DFT (r2SCAN) run on BaBi5 (C2/m) finished: conventional cell volume = 423.7 Å³, number of atoms in the cell = 12
SevenNet-0 (machine-learned potential) run on YCa₄Se₅ (I4/m, no. 87) finished: conventional cell volume (Z = 2) = 522.7 Å³
revPBE run on ZnCd₂Mg₃O₆ (C2/m, no. 12) finished: volume of the unit cell (24 atoms) = 274.4 Å³
PBE+D3(BJ) run on nickel phosphorus trisulfide (C2/m, no. 12) finished: cell volume = 352.8 Å³, number of atoms in the cell = 20
DFT-PBEsol run on Ta2CuCS2 (P3m1) finished: unit cell volume = 85.33 Å³, number of formula units Z = 1
DFT (r2SCAN) run on SnLi₈SiO₈ (Amm2, no. 38) finished: conventional cell volume (36 atoms) = 347.9 Å³
OFR2 run on 1T-SnSe2 (P-3m1) finished: volume of the unit cell (3 atoms) = 79.26 Å³
MACE-MPA-0 (machine-learned potential) run on BiNi₃ (Fmmm, no. 69) finished: conventional cell volume = 224.3 Å³, number of formula units Z = 4, volume per atom = 14.02 Å³
r2SCAN+rVV10 run on NiBaGe (Pnma, no. 62) finished: conventional cell volume (Z = 4) = 296.6 Å³
PET-OMat-S+D3(BJ) (machine-learned potential) run on Nb2Sn3S10 (C2/m) finished: unit cell volume = 651.4 Å³, number of atoms in the cell = 30, volume per atom = 21.71 Å³
hybrid DFT (HSE06) run on BeMgGeSiAs₄ (I4̄, no. 82) finished: cell volume V (16 atoms) = 346.3 Å³, volume per atom = 21.64 Å³
PET-OMat-S+D3(BJ) (machine-learned potential) run on AuZnKSe₂ (Cmme, no. 67) finished: conventional cell volume = 517.1 Å³, number of formula units Z = 4
r2SCAN+rVV10 run on TiBe (Pm-3m) finished: volume of the conventional unit cell = 24.98 Å³, number of formula units Z = 1
DFT-PBE run on Ta₃RhO₈ (P2/m, no. 10) finished: conventional cell volume = 144.1 Å³, number of atoms in the cell = 12, volume per atom = 12.01 Å³
PBE+U run on Co₃MgCs₄F₁₂ (Im3̄m, no. 229) finished: unit-cell volume (40 atoms) = 623.2 Å³
r2SCAN+rVV10 run on marcasite-type osmium diphosphide finished: unit cell volume (6 atoms) = 88.20 Å³